Simulation summary

NaTlCa2S4 (Cmmm) by HSE06 => calculated smallest direct gap 1.49 eV
hexagonal close-packed Mg by PBEsol => (ρλ)_c 8.950 10⁻¹⁶ Ω m²